DFT results

pyrochlore Y2Ge2O7 [Fd-3m], Rh on Ge's site by the study of a defect (r2SCAN, against HSE06's band edges) => energy of formation of the defect with the Fermi energy at the gap centre, in the growth limit that favours it 0.39 eV
AgP15 [P-1], Si atom occupying a P lattice site (SiP) by the study of a defect (r2SCAN+rVV10, against HSE06's band edges) => energy of formation of the defect with the Fermi energy at the gap centre, in the growth limit that favours it 0.95 eV
HgZn3S4 [Pmn21], Cu atom occupying a Hg lattice site (CuHg) by the study of a defect (r2SCAN, against HSE06's band edges, with one trapped carrier's self-interaction removed) => energy of formation of the defect with the Fermi energy at the gap centre, in the growth limit that favours it 0.27 eV
6H-SiC [P63mc], Al atom occupying a Si lattice site (AlSi) by the study of a defect (r2SCAN, against HSE06's band edges, with one trapped carrier's self-interaction removed) => energy of formation of the defect with the Fermi energy at the gap centre, in the growth limit that favours it 0.72 eV, mid-gap defect formation energy minimised over sites and allowed chemical potentials 0.72 eV
Al4SiC4 [P63mc], interstitial Zn by the study of a defect (r2SCAN, against HSE06's band edges, with one trapped carrier's self-interaction removed) => energy of formation of the defect with the Fermi energy at the gap centre, in the growth limit that favours it 3.46 eV, interstitial E_f at EF = Eg/2 (elemental chemical potential) 3.46 eV
Ti(CO3)2 [R-3], H interstitial defect (H_i) by the study of a defect (r2SCAN+rVV10, against HSE06's band edges, with one trapped carrier's self-interaction removed) => energy of formation of the defect with the Fermi energy at the gap centre, in the growth limit that favours it -0.54 eV
N2O [Pnma], H interstitial defect (H_i) by the study of a defect (r2SCAN+rVV10, against HSE06's band edges) => energy of formation of the defect with the Fermi energy at the gap centre, in the growth limit that favours it 2.30 eV
3R-LaCuO2, N atom occupying an O lattice site (NO) by the study of a defect (r2SCAN, against HSE06's band edges) => energy of formation of the defect with the Fermi energy at the gap centre, in the growth limit that favours it 3.72 eV
CaBi2O6 [P-31m], Mg interstitial defect (Mg_i) by the study of a defect (r2SCAN, against HSE06's band edges) => energy of formation of the defect with the Fermi energy at the gap centre, in the growth limit that favours it -0.70 eV, interstitial E_f at EF = Eg/2 (elemental chemical potential) -6.68 eV
Ga3AlP4 [I-42m], Ag atom occupying an Al lattice site (AgAl) by the study of a defect (r2SCAN, against HSE06's band edges, with one trapped carrier's self-interaction removed) => energy of formation of the defect with the Fermi energy at the gap centre, in the growth limit that favours it 1.58 eV, mid-gap defect formation energy minimised over sites and allowed chemical potentials 1.58 eV
Cu2CdGeTe2S2 [C2], interstitial F by the study of a defect (r2SCAN, against HSE06's band edges) => energy of formation of the defect with the Fermi energy at the gap centre, in the growth limit that favours it 1.07 eV, interstitial E_f at EF = Eg/2 (elemental chemical potential) -2.22 eV
calcite-type InBO3 [R-3c], Mg on In's site by the study of a defect (r2SCAN, against HSE06's band edges, with one trapped carrier's self-interaction removed) => energy of formation of the defect with the Fermi energy at the gap centre, in the growth limit that favours it 0.49 eV
Ag2ZnIn2S5 [Cm], interstitial Co by the study of a defect (r2SCAN, against HSE06's band edges) => energy of formation of the defect with the Fermi energy at the gap centre, in the growth limit that favours it 1.53 eV, interstitial E_f at EF = Eg/2 (elemental chemical potential) 1.19 eV
chalcopyrite ZnGeSb2 [I-42d], Ni interstitial defect (Ni_i) by the study of a defect (r2SCAN, against HSE06's band edges) => energy of formation of the defect with the Fermi energy at the gap centre, in the growth limit that favours it 1.66 eV, interstitial E_f at EF = Eg/2 (elemental chemical potential) 1.13 eV
InAl3As4 [P-43m], Zn atom occupying an In lattice site (ZnIn) by the study of a defect (r2SCAN, against HSE06's band edges) => energy of formation of the defect with the Fermi energy at the gap centre, in the growth limit that favours it -0.15 eV
gamma-TeO2, Na interstitial defect (Na_i) by the study of a defect (r2SCAN, against HSE06's band edges) => energy of formation of the defect with the Fermi energy at the gap centre, in the growth limit that favours it 1.14 eV, interstitial E_f at EF = Eg/2 (elemental chemical potential) -1.50 eV